{"compound": "HfTi2N3", "space_group": "I4/mmm", "method": "LAK", "density of states within about 0.2 eV of the Fermi level [states/eV per atom]": 0.346}
{"compound": "Nd3B2N4", "space_group": "Immm", "method": "PBEsol, at 300 K with vibrations", "volume at 300 K with vibrations by PBEsol [Å³ per atom]": 13.26}
{"compound": "WMoS2Se2", "space_group": "Cm", "method": "PET-OMAD-S+D3(BJ) (machine-learned potential)", "volume [Å³ per atom]": 18}
{"compound": "MgO", "space_group": "Fm-3m", "system": "+2% biaxial strain in the (110) plane, other dimensions held", "method": "PBE0@PBE", "computed smallest direct gap [eV]": 6.713, "observed": "unstrained MgO (Fm-3m): band gap 8.0 eV (probably optical gap)"}
{"compound": "CsHgSbSe3", "space_group": "Cmc21", "method": "r²SCAN+rVV10", "density [g/cm³]": 6.05, "energy above competing phases [meV/atom]": 23, "cohesive energy [eV/atom]": 2.70}
{"compound": "Sc2NiAl2Si4", "space_group": "I4/mmm", "method": "DFT (r2SCAN)", "magnetic moment [μB per atom]": 0.0}
{"compound": "CdIn2", "space_group": "Fm-3m", "method": "DFT-LDA", "volume [Å³ per atom]": 25}
{"compound": "BaPb", "space_group": "Cmcm", "method": "DFT (PBEsol)", "logarithmic mean energy of the phonons that couple [meV]": 6.6, "product of λ and the phonons' mean square energy [meV²]": 14}